When Li2MgC2O6 (R-3) is calculated with HSE06, the total spin moment is 0.00 μB/formula unit.
When TiScLa2O6 (P21/c) is calculated with r²SCAN+D3(BJ)-ATM, the total spin moment is 1.0 μB/formula unit.
We ran PBEsol on Eu2PBr (R-3m) and found that its total spin moment is 13.92 μB/formula unit.
When AlNa3O3 (P-1) is calculated with r2SCAN, the total spin moment is 0.00 μB/formula unit.
We ran PBEsol on Ga2Au2Th (I4/mmm) and found that its total spin moment is 0.00 μB/formula unit.
When AlIrSi (P4/nmm) is calculated with r2SCAN, the total spin moment is 0.00 μB/formula unit.
We ran r²SCAN+rVV10 on RbBr2F (P4/mmm) and found that its total spin moment is 0.00 μB/formula unit.
We ran vdW-DF-C09 on Al4FeCr3 (P4/mmm) (remark: not the ground state) and found that its total spin moment is 8.53 μB/formula unit.
We ran r2SCAN on TiHf5Ra6O18 (C2/m) and found that its total spin moment is 0.00 μB/formula unit.
We ran PBEsol on VNb3O8 (Cmmm) (remark: not the ground state) and found that its total spin moment is 2.97 μB/formula unit.
When BeZnHg2Te4 (I-42m) is calculated with r²SCAN+rVV10, the total spin moment is 0.00 μB/formula unit.
When PtMoS (P4/nmm) is calculated with r²SCAN+rVV10, the total spin moment is 0.00 μB/formula unit.
When Bi4TeS5 (R3m) is calculated with r²SCAN+rVV10, the total spin moment is 0.00 μB/formula unit.
We ran LDA on Co4FeGe3 (P4/mmm) (remark: another spin order may be lower) and found that its total spin moment is 6.14 μB/formula unit.
When TaBaF7 (Pa-3) is calculated with r²SCAN+rVV10, the total spin moment is 0.00 μB/formula unit.
We ran r2SCAN on Pu4Ge3 (I-43d) and found that its total spin moment is 20.13 μB/formula unit.
We ran r²SCAN+rVV10 on IrScSb (F-43m) and found that its total spin moment is 0.00 μB/formula unit.
When TcIr3PtBe3 (I4/mmm) is calculated with r2SCAN, the total spin moment is 0.00 μB/formula unit.
When PtCuBa3O6 (C2/c) is calculated with r²SCAN+U, the total spin moment is 0.00 μB/formula unit.
We ran r2SCAN on Sr3Mg3Pt5TiO18 (P312) and found that its total spin moment is 0.00 μB/formula unit.
When Sn5Cr6La (R-3m) is calculated with PBE (remark: another spin order may be lower), the total spin moment is 1.93 μB/formula unit.
We ran PBE on EuGe2 (P-3m1) and found that its total spin moment is 6.94 μB/formula unit.
When ZnPdV2O6 (P1) is calculated with r²SCAN+U (remark: the magnetic order is undecided), the total spin moment is 0.92 μB/formula unit.
We ran PBE on CuSnO3 (C2/m) (remark: another spin order may be lower) and found that its total spin moment is 1.00 μB/formula unit.
We ran RPBE on NiCo4Fe5 (Cmmm) (remark: another spin order may be lower) and found that its total spin moment is 21.46 μB/formula unit.
When RhZrGe (Pnma) is calculated with r²SCAN+rVV10, the total spin moment is 0.00 μB/formula unit.
When NaCa2Pd3As3 (P-6m2) is calculated with r2SCAN, the total spin moment is 0.00 μB/formula unit.
We ran r2SCAN on VRuLa2O6 (P4/mmm) (remark: doubtful) and found that its total spin moment is 0.20 μB/formula unit.
When RbFe2Cl2F5 (P4/mbm) is calculated with r²SCAN+rVV10, the total spin moment is 0.00 μB/formula unit.
When CuBeAs (F-43m) is calculated with r2SCAN, the total spin moment is 0.00 μB/formula unit.
When Y6Ni2Rh (Immm) is calculated with r2SCAN, the total spin moment is 0.00 μB/formula unit.
When Ba2LuAgO3Te (P4/nmm) is calculated with SCAN, the total spin moment is 0.00 μB/formula unit.